compound	space group	case	method	remark	result
YFe₂GeSi	#107	-0.75% biaxial strain in the (001) plane	PBEsol+DMFT	-	electronic specific heat coefficient 18.420 mJ/(mol K²)
melt-quenched amorphous ZrNi (atomic ratio Zr:Ni = 78:22)	-	-	r2SCAN	a learned potential made the glass	DOS at the Fermi level 1 per eV per atom; unrenormalised electronic heat capacity coefficient 2.9 ×10⁻⁴ k_B/K per atom
Ag₃AuZn₂	#12	-	r2SCAN	-	ΔE_hull 55 meV/atom; cohesive energy E_c 2.55 eV atom⁻¹; DOS at the Fermi level 0.28 per eV per atom; γ_bare 3.96 mJ/(mol K²); crystal density 10.85 g/cm3; energy of formation including the spin-orbit interaction -0.055 eV atom⁻¹
NiIr₃	#166	-	r2SCAN	-	ΔE_hull 32 meV/atom; cohesive energy E_c 6.48 eV atom⁻¹; DOS at the Fermi level 0.99 per eV per atom; γ_bare 9.32 mJ/(mol K²); crystal density 19.61 g/cm3; energy of formation including the spin-orbit interaction 0.015 eV atom⁻¹